Formula	Space group	Functional	Result
MnVF4	Cmmm	r2SCAN+U	volume of the conventional unit cell 154.0 Å³; number of atoms in the cell 12
EuICl	Pnma	r2SCAN+rVV10	unit-cell volume (12 atoms) 354.0 Å³
Ba2TiVO6	P4/mmm	GGA-PBEsol	cell volume V 122.0 Å³; number of atoms in the cell 10
NaTlS3	Cm	r2SCAN+rVV10	volume of the conventional unit cell (Z = 2) 252.4 Å³
cubic Rb2GeF6	Fm-3m	GGA-PBE	cell volume (Z = 4) 666.7 Å³
Co2NiAg3	P3m1	GGA-PBEsol	volume of the unit cell 82.26 Å³; number of formula units Z 1
Fe2CoPd3	P4/mmm	SevenNet-l3i5 (machine-learned potential)	volume of the conventional unit cell (6 atoms) 83.41 Å³; volume per atom 13.90 Å³
La2Ru3Ga9	Cmcm	r²SCAN	unit cell volume (Z = 4) 983.9 Å³; volume per atom 17.57 Å³
MgGa	Pm-3m	PET-OMat-S (machine-learned potential)	volume of the conventional unit cell 39.04 Å³; number of atoms in the cell 2
MgNi6Ga	P4/mmm	GGA-PBEsol	unit cell volume 90.48 Å³; number of formula units Z 1
Ca3N2	P63/mmc	r²SCAN	unit cell volume (Z = 2) 191.1 Å³
tetragonal perovskite BaPbO3	-	PBE0	unit cell volume 309.9 Å³; number of formula units Z 4
Ge2C3	Cm	GGA-PBEsol	cell volume (20 atoms) 214.0 Å³
SnGe4C7	P3m1	GFN1-xTB (tight binding)	unit cell volume 136.0 Å³; number of atoms in the cell 12
Pt2AuB2	I4/mmm	r²SCAN	unit-cell volume 128.5 Å³; number of formula units Z 2; volume per atom 12.85 Å³
LaMgGa	Pnma	r²SCAN	unit cell volume 306.0 Å³; number of atoms in the cell 12; volume per atom 25.50 Å³